Computed values

| compound | space group | case | method | remark | result | measured |
|---|---|---|---|---|---|---|
| Ti2PdSi2 | C2/m | neutral Pd_{Ti} center (site 1 of 2), 30-atom cell, from the pure elements | r²SCAN | - | formation energy E_f 0.88 eV | - |
| inverse perovskite Sr3SnO | - | p-type conduction | r2SCAN with spin–orbit coupling | The undoped crystal's own electrons and holes change the coefficient by 10 μV/K or more up to 10¹⁹ per cm³ at 300 K, up to 10¹⁹ at 600 K and up to 10²⁰ at 900 K, and the second set's often at heavier doping and lower temperature too. Those values hang on the gap, and on giving electrons and holes the same relaxation time. r2SCAN usually makes a gap too narrow. HSE06 gives these bands no gap | 600 K Seebeck coefficient when doped to 1e+18 carriers per cubic centimeter 8 μV/K; 600 K Seebeck coefficient when doped to 1e+19 carriers per cubic centimeter 82 μV/K; 600 K Seebeck coefficient when doped to 1e+20 carriers per cubic centimeter 86 μV/K | - |
| cubic Laves phase NaAu2 | - | - | r²SCAN | - | Au–Au nearest-neighbor distance 2.77 Å; shortest Na–Au distance 3.25 Å | - |
| KSr2IrH8 | P-3m1 | - | r2SCAN shifted to the HSE06 gap | - | refractive index for 589 nm light polarised normal to the c axis 2.02; refractive index along the c axis at 589 nm 2.03 | - |
| D022-MgAl3 | - | - | AM05 | - | density of states N(E) averaged over approximately E_F ± 0.2 eV 0.386 states/eV per atom; avg. Fermi velocity v_F 12.17 10⁵ m/s | - |
| Y2Pt2BiSb | Pm | - | r²SCAN | - | ⟨V_Bader⟩(Y) 15.7 Å³; ⟨V_Bader⟩(Pt) 27.6 Å³; ⟨V_Bader⟩(Bi) 30.9 Å³; ⟨V_Bader⟩(Sb) 29.1 Å³ | - |
| Fe2MnAl | I4mm | neutral V_{Al} center, Al-rich | r²SCAN | - | defect formation energy (no ionic relaxation) 2.71 eV; change in net magnetic moment 0.1 μB | - |
| rutile TiO2 | P4_2/mnm | N_{i} center | r2SCAN with HSE06 band edges | - | (-/3-) thermodynamic transition level above the valence band edge 2.62 eV; (-/3-) thermodynamic transition level below the conduction band edge 0.76 eV | - |
| K2NaOCl | Amm2 | - | r2SCAN+rVV10 | - | electric field gradient V_zz at Cl -1.40 ×10²¹ V/m²; asymmetry parameter of the electric field gradient at Cl 0.00; size of the Cl NMR quadrupolar coupling C_Q 2.76 MHz; highest nuclear quadrupole resonance frequency of chlorine 1.38 MHz | - |
| chalcopyrite BeSiAs2 | - | As_{Si} center | r2SCAN with HSE06 band edges | - | PL band width W(300 K) for hole capture by the 0 state 0.21 eV | - |
| K2USn2S6 | C2/m | - | HSE | - | calculated energy band gap 1.42 eV | - |
| AuAsTe | Cm | - | r2SCAN+rVV10 | - | absorptive part of the interband relative permittivity at 0.5 eV 79; absorptive part of the interband relative permittivity at 0.75 eV 45; absorptive part of the interband relative permittivity at 1 eV 42; absorptive part of the interband relative permittivity at 1.25 eV 32; absorptive part of the interband relative permittivity at 1.5 eV 24; absorptive part of the interband relative permittivity at 2 eV 17 | - |
| SrO2 | Cmcm | - | r²SCAN | - | calculated energy band gap 3.00 eV | - |
| YCo4B | P6/mmm | - | r2SCAN with spin–orbit coupling | - | magnetocrystalline anisotropy energy per unit volume 0.36 MJ/m³; magnetocrystalline anisotropy energy 0.042 meV per magnetic atom; anisotropy field 1.3 T; κ (magnetic hardness) 0.94; theoretical (BH)_max 103 kJ/m³; spin part of the magnetisation 0.72 T | saturation moment per atom 0.442 μB (CeCo4B type, 4.2 K); YCo4B (phase not stated): magnetic anisotropy constant -0.4 MJ/m³ (4 K, K1) |
| C2/m Ni3Sn4(100)/Fm-3m MgS(100) interface | - | - | r2SCAN+rVV10 with HSE06 band edges | this method failed a lab check: a barrier's change between two metals on one substrate | n-type barrier height 1.18 eV; p-type barrier height 2.65 eV | - |
| Zr6FeAg2 | P-62m | - | r²SCAN | - | electronic DOS at the Fermi energy 0.96 per eV per atom | - |
| MgZr2Mn | P4/mmm | - | r²SCAN | - | reflectivity (450 nm) 58 %; reflectivity (550 nm) 57 %; reflectivity (633 nm) 58 %; reflectivity (650 nm) 58 % | - |
| Sc3Mn3Ge2Si | P-62m | - | r²SCAN | - | bulk modulus B 95 GPa | - |
| MnRhPdSn | I-4m2 | - | r²SCAN | - | electronic DOS at the Fermi energy 0.36 per eV per atom | - |
| MgAu2Al | P6_3/mmc | - | SOGGA | - | density of states N(E) averaged over approximately E_F ± 0.2 eV 0.211 states/eV per atom | - |
| AgGa5Te8 | C2 | free carriers (electrons) | r2SCAN with spin–orbit coupling | The undoped crystal's own electrons and holes change the coefficient by 10 μV/K or more up to 10¹⁹ per cm³ at 600 K and up to 10¹⁹ at 900 K, and the second set's often at heavier doping and lower temperature too. Those values hang on the gap, and on giving electrons and holes the same relaxation time. r2SCAN usually makes a gap too narrow. HSE06 gives these bands a gap of 0.56 eV | 900 K Seebeck coefficient when doped to 1e+18 carriers per cubic centimeter -128 μV/K; 900 K Seebeck coefficient when doped to 1e+19 carriers per cubic centimeter -184 μV/K; 900 K Seebeck coefficient when doped to 1e+20 carriers per cubic centimeter -140 μV/K | - |
| Co(CH4N2S)2(SCN)2 | P-1 | - | r2SCAN+rVV10 | - | shortest N–H distance 1.01 Å; shortest C–N distance 1.18 Å; shortest C–S distance 1.62 Å; shortest Co–N distance 1.99 Å | - |
| Y4Au4SiGe3 | Cm | -1.2% biaxial strain in the (010) plane | HISS | - | density of states N(E) averaged over approximately E_F ± 0.4 eV 0.312 states/eV per atom | - |
| Fe2CoIr3 | Cmmm | - | r²SCAN | - | calculated energy band gap 0.00 eV | - |